With r²SCAN, we obtain for V5S8 (C2/m) a mean linear thermal expansion (100 K) of 4.9 ppm/K, a mean linear thermal expansion (200 K) of 9.2 ppm/K, a mean linear thermal expansion (300 K) of 10.7 ppm/K, a mean linear thermal expansion (400 K) of 11.3 ppm/K, a mean linear thermal expansion (500 K) of 11.6 ppm/K and a mean linear thermal expansion (700 K) of 11.9 ppm/K. With r²SCAN, we obtain for Ti4C3N (R-3m) a resistivity times mean free path along worst axis of 26.8 ×10⁻¹⁶ Ω m². With r²SCAN, we obtain for URu2Zn (P4/mmm) a formation energy of -0.4 eV/atom. With r²SCAN, we obtain for V3Mn4Fe (P4/mmm) a field gradient Vzz (Fe) of -0.19 ×10²¹ V/m² and a field gradient's asymmetry (Fe) of 0.00. With r²SCAN, we obtain for Sr3Mg4In2 (C2/m) a states at the Fermi level of 0.48 per eV per atom. Calculations on Fe3GaN (Cmcm) with HSE06 (remark: doubtful) yield a formation energy of 0.0 eV/atom. Calculations on Si3C2 (Cm) (+1.6% biaxial strain in the (001) plane) with r²SCAN yield a volume of 12 Å³/atom. Calculations on phosgenite-type Pb2(CO3)Br2 with r²SCAN yield an electrons per atom (filled shells, O 2p) of 4.7, a band centre from the valence band top (filled shells, O 2p) of -3.60 eV, an electrons per atom (filled shells, Br 4p) of 5.4 and a band centre from the valence band top (filled shells, Br 4p) of -1.25 eV. With GAM, we obtain for Sr2AuSb (P4/mmm) a longitudinal speed of sound in a polycrystal of 2.951 km/s, a transverse speed of sound in a polycrystal of 1.690 km/s and an elastic Debye temperature of 174.2 K. Calculations on Zr4Sb2AsP (P-3m1) with r²SCAN yield a plasma energy of 2.4 eV, a root mean square Fermi speed of 0.40 ×10⁶ m/s, a coupling weighted logarithmic mean phonon energy of 17 meV, a coupling weighted root mean square phonon energy of 21 meV, a lambda times mean square phonon energy of 78 meV² and a phonon energy below which half of lambda lies of 19 meV. Calculations on the Va_{Mn}⁰ defect in MnCl2·H2O (Pnma) (Mn-rich) with r2SCAN+U+rVV10 yield a change of net moment of 7 μB. Calculations on Pt6CuAl (P4/mmm) with r²SCAN yield an electrons per atom (filled shells, Pt 5d) of 9.0, a band centre from the Fermi level (filled shells, Pt 5d) of -3.56 eV, an electrons per atom (filled shells, Cu 3d) of 9.7, a band centre from the Fermi level (filled shells, Cu 3d) of -2.34 eV, an electrons per atom (filled shells, Al 3p) of 2.1 and a band centre from the Fermi level (filled shells, Al 3p) of -5.12 eV. With HSE06, we obtain for TiVMoO6 (P4_2nm) a calculated band gap of 1.7 eV. With r²SCAN, we obtain for Ca2PtZn (P2_1/m) an absorption of a small sphere in water (400 to 700 nm) of 31 μm²/μm³ and an absorption of a small sphere in water (700 to 1350 nm) of 8.0 μm²/μm³. Calculations on Ba2MgPt4Sn3 (P-4m2) with r²SCAN yield a unscreened plasma energy of free electrons of 4.08 eV, a least unscreened plasma energy over polarisations of 3.40 eV, a lowest plasmon of 11.63 eV, a plasmonic quality −ε1/ε2 at 633 nm of 0.36, a sunlight absorbed by an opaque piece of 41 % and a daylight through a 10 nm film of 37 %. With r2SCAN+rVV10, we obtain for Al2SbP (P-4m2) a density of 3.51 g/cm³, an energy above competing phases of 75 meV/atom and a cohesive energy of 3.87 eV/atom. Calculations on the Cl_{S} defect (site 1 of 2) in CsCoS2 (Immm) (1 in 16) with PBEsol yield a density of states within about 0.4 eV of the Fermi level of 0.758 states/eV per atom, a spin polarisation near the Fermi level of -12.93 %, a net spin moment of the cell of 5.503 μB and a largest spin moment on one atom of 1.202 μB. Calculations on NiAl2Si (P-3m1) with r²SCAN yield a states at the Fermi level of 0.23 per eV per atom. With r²SCAN, we obtain for YCoNiGe2 (I-4m2) a colour CIELAB (L*) of 69, a colour CIELAB (a*) of 7, a colour CIELAB (b*) of 0.00 and a colour CIELAB (C*) of 7. With r²SCAN, we obtain for VMoRh6 (P4/mmm) a mean Bader basin volume (V) of 9.3 Å³, a mean Bader basin volume (Mo) of 12.4 Å³ and a mean Bader basin volume (Rh) of 14.7 Å³. With r²SCAN, we obtain for SrCaTi2O6 (Pmc2_1) (at 300 K) a lattice thermal conductivity (a) of 3.8 W/(m K), a lattice thermal conductivity (b) of 3.1 W/(m K) and a lattice thermal conductivity (c) of 3.4 W/(m K). Calculations on K2ZnPH (P2_1/m) with r²SCAN yield a field gradient Vzz (Zn) of 15.8 ×10²¹ V/m², a field gradient's asymmetry (Zn) of 0.37, a quadrupole coupling size (Zn) of 46.6 MHz, a highest NQR line (Zn) of 13.6 MHz, a field gradient Vzz (P) of 2.27 ×10²¹ V/m² and a field gradient's asymmetry (P) of 0.54. Calculations on La2WN3 (Immm) with r²SCAN (remark: metallic, and in good metals electrons carry most of the heat) yield a bulk over shear modulus of 1.90, a longitudinal sound speed of 5.52 km/s, a transverse sound speed of 3.07 km/s, a mean sound speed of 3.42 km/s, a Debye temperature of 405 K and a minimum lattice thermal conductivity of 1.0 W/(m K). With r²SCAN, we obtain for MnAuGa (P-6m2) a sizes of spin moments (with spin-orbit coupling, Mn) of 4.19 μB.